DFT results

LaGaAl (space group No. 12) by r2SCAN meta-GGA -> plasma frequency 2.68 eV, rms Fermi velocity 3.83 ×10⁵ m/s, resistivity times mean free path 28.3 ×10⁻¹⁶ Ω m², lowest plasma frequency 2.38 eV, highest plasma frequency 3.00 eV, resistivity times mean free path along best axis 21.8 ×10⁻¹⁶ Ω m²
LaRh5Ge2 (space group No. 71) by r2SCAN meta-GGA -> plasma frequency 3.76 eV, rms Fermi velocity 3.96 ×10⁵ m/s, resistivity times mean free path 14.7 ×10⁻¹⁶ Ω m², lowest plasma frequency 3.48 eV, highest plasma frequency 4.18 eV, resistivity times mean free path along best axis 12.7 ×10⁻¹⁶ Ω m²
Na2CePaS4 (space group P2/m) by r2SCAN meta-GGA -> plasma frequency 0.94 eV, rms Fermi velocity 1.75 ×10⁵ m/s, resistivity times mean free path 103 ×10⁻¹⁶ Ω m², lowest plasma frequency 0.74 eV, highest plasma frequency 1.08 eV, resistivity times mean free path along best axis 82.5 ×10⁻¹⁶ Ω m²
TaNi9Sb2 (space group No. 123) by r2SCAN meta-GGA -> plasma frequency 2.33 eV, rms Fermi velocity 2.55 ×10⁵ m/s, resistivity times mean free path 26.4 ×10⁻¹⁶ Ω m², lowest plasma frequency 1.34 eV, highest plasma frequency 2.69 eV, resistivity times mean free path along best axis 19.9 ×10⁻¹⁶ Ω m²
HfZrFeSi2 (space group No. 12) by r2SCAN meta-GGA -> plasma frequency 1.99 eV, rms Fermi velocity 2.28 ×10⁵ m/s, resistivity times mean free path 30.8 ×10⁻¹⁶ Ω m², lowest plasma frequency 1.69 eV, highest plasma frequency 2.26 eV, resistivity times mean free path along best axis 25.4 ×10⁻¹⁶ Ω m²
ordered ScSb0.5P0.5 (space group No. 166) by r2SCAN meta-GGA -> plasma frequency 2.99 eV, rms Fermi velocity 6.48 ×10⁵ m/s, resistivity times mean free path 36.0 ×10⁻¹⁶ Ω m², lowest plasma frequency 2.62 eV, highest plasma frequency 3.16 eV, resistivity times mean free path along best axis 33.0 ×10⁻¹⁶ Ω m²
Cu6Zn3Ga2 (space group No. 12) by r2SCAN meta-GGA -> plasma frequency 5.98 eV, rms Fermi velocity 9.65 ×10⁵ m/s, resistivity times mean free path 13.8 ×10⁻¹⁶ Ω m², lowest plasma frequency 5.35 eV, highest plasma frequency 6.51 eV, resistivity times mean free path along best axis 12.0 ×10⁻¹⁶ Ω m²
BaLa8Ir5 (space group No. 12) by r2SCAN meta-GGA -> plasma frequency 1.85 eV, rms Fermi velocity 2.46 ×10⁵ m/s, resistivity times mean free path 38.1 ×10⁻¹⁶ Ω m², lowest plasma frequency 1.61 eV, highest plasma frequency 2.07 eV, resistivity times mean free path along best axis 31.6 ×10⁻¹⁶ Ω m²
Au4ZnAl2 (space group Pbam) by r2SCAN meta-GGA -> plasma frequency 6.18 eV, rms Fermi velocity 10.2 ×10⁵ m/s, resistivity times mean free path 13.8 ×10⁻¹⁶ Ω m², lowest plasma frequency 5.94 eV, highest plasma frequency 6.63 eV, resistivity times mean free path along best axis 12.3 ×10⁻¹⁶ Ω m²
PaCu4Al2 (space group I4/mmm) by r2SCAN meta-GGA -> plasma frequency 3.07 eV, rms Fermi velocity 3.34 ×10⁵ m/s, resistivity times mean free path 19.1 ×10⁻¹⁶ Ω m², lowest plasma frequency 2.28 eV, highest plasma frequency 3.40 eV, resistivity times mean free path along best axis 16.2 ×10⁻¹⁶ Ω m²
Na2ZnF5 (space group No. 71) by r2SCAN meta-GGA -> plasma frequency 1.68 eV, rms Fermi velocity 2.44 ×10⁵ m/s, resistivity times mean free path 45.9 ×10⁻¹⁶ Ω m², lowest plasma frequency 0.24 eV, highest plasma frequency 2.22 eV, resistivity times mean free path along best axis 26.7 ×10⁻¹⁶ Ω m²
Mn4Rh5Zn (space group No. 123) by r2SCAN meta-GGA -> plasma frequency 4.06 eV, rms Fermi velocity 3.58 ×10⁵ m/s, resistivity times mean free path 12.7 ×10⁻¹⁶ Ω m², lowest plasma frequency 1.47 eV, highest plasma frequency 4.86 eV, resistivity times mean free path along best axis 8.87 ×10⁻¹⁶ Ω m²
BaIrSn5 (space group No. 123) by r2SCAN meta-GGA -> plasma frequency 3.40 eV, rms Fermi velocity 6.55 ×10⁵ m/s, resistivity times mean free path 30.0 ×10⁻¹⁶ Ω m², lowest plasma frequency 3.21 eV, highest plasma frequency 3.50 eV, resistivity times mean free path along best axis 28.4 ×10⁻¹⁶ Ω m²
Ba2Pt3AuGe4 (space group No. 115) by r2SCAN meta-GGA -> plasma frequency 4.33 eV, rms Fermi velocity 5.54 ×10⁵ m/s, resistivity times mean free path 15.5 ×10⁻¹⁶ Ω m², lowest plasma frequency 3.00 eV, highest plasma frequency 4.87 eV, resistivity times mean free path along best axis 11.9 ×10⁻¹⁶ Ω m²
ScRhAl2 (space group Pnma) by r2SCAN meta-GGA -> plasma frequency 1.95 eV, rms Fermi velocity 2.74 ×10⁵ m/s, resistivity times mean free path 38.2 ×10⁻¹⁶ Ω m², lowest plasma frequency 1.27 eV, highest plasma frequency 2.74 eV, resistivity times mean free path along best axis 20.9 ×10⁻¹⁶ Ω m²
Hf6RuSi2 (space group P-62m) by r2SCAN meta-GGA -> plasma frequency 3.49 eV, rms Fermi velocity 2.97 ×10⁵ m/s, resistivity times mean free path 13.4 ×10⁻¹⁶ Ω m², lowest plasma frequency 2.58 eV, highest plasma frequency 4.83 eV, resistivity times mean free path along best axis 7.52 ×10⁻¹⁶ Ω m²
EuPd2 (space group Fd-3m) by r2SCAN meta-GGA -> plasma frequency 2.61 eV, rms Fermi velocity 3.07 ×10⁵ m/s, resistivity times mean free path 27.3 ×10⁻¹⁶ Ω m², spin polarisation of current 26 %
Er3Co2Ge4 (space group No. 12) by r2SCAN meta-GGA -> plasma frequency 2.23 eV, rms Fermi velocity 2.76 ×10⁵ m/s, resistivity times mean free path 30.1 ×10⁻¹⁶ Ω m², lowest plasma frequency 1.74 eV, highest plasma frequency 2.58 eV, resistivity times mean free path along best axis 23.9 ×10⁻¹⁶ Ω m²
Mg2NiRhSb2 (space group No. 72) by r2SCAN meta-GGA -> plasma frequency 3.51 eV, rms Fermi velocity 4.05 ×10⁵ m/s, resistivity times mean free path 17.4 ×10⁻¹⁶ Ω m², lowest plasma frequency 3.07 eV, highest plasma frequency 4.15 eV, resistivity times mean free path along best axis 12.2 ×10⁻¹⁶ Ω m²
PdPtZn6 (space group P4/mmm) by r2SCAN meta-GGA -> plasma frequency 8.10 eV, rms Fermi velocity 11.5 ×10⁵ m/s, resistivity times mean free path 8.88 ×10⁻¹⁶ Ω m², lowest plasma frequency 8.07 eV, highest plasma frequency 8.16 eV, resistivity times mean free path along best axis 8.76 ×10⁻¹⁶ Ω m²
Zr5Fe3 (space group No. 123) by r2SCAN meta-GGA -> plasma frequency 3.55 eV, rms Fermi velocity 2.97 ×10⁵ m/s, resistivity times mean free path 13.8 ×10⁻¹⁶ Ω m², lowest plasma frequency 2.97 eV, highest plasma frequency 3.81 eV, resistivity times mean free path along best axis 11.9 ×10⁻¹⁶ Ω m²
Y2Cu2Sn (space group No. 71) by r2SCAN meta-GGA -> plasma frequency 3.61 eV, rms Fermi velocity 3.98 ×10⁵ m/s, resistivity times mean free path 16.3 ×10⁻¹⁶ Ω m², lowest plasma frequency 3.08 eV, highest plasma frequency 4.01 eV, resistivity times mean free path along best axis 14.2 ×10⁻¹⁶ Ω m²
Zr4Al3C6 (space group P63/mmc) by r2SCAN meta-GGA -> plasma frequency 3.17 eV, rms Fermi velocity 8.07 ×10⁵ m/s, resistivity times mean free path 39.4 ×10⁻¹⁶ Ω m², lowest plasma frequency 0.45 eV, highest plasma frequency 3.87 eV, resistivity times mean free path along best axis 26.5 ×10⁻¹⁶ Ω m²
Ca3La (space group No. 129) by r2SCAN meta-GGA -> plasma frequency 2.29 eV, rms Fermi velocity 2.92 ×10⁵ m/s, resistivity times mean free path 30.5 ×10⁻¹⁶ Ω m², lowest plasma frequency 2.14 eV, highest plasma frequency 2.35 eV, resistivity times mean free path along best axis 29.0 ×10⁻¹⁶ Ω m²